First-principles data

revPBE predicts that Au3Ag3Sn2 (space group Pmm2) has a cell volume of 165.9 Å³, a number of atoms in the cell of 8 and a volume per atom of 20.74 Å³.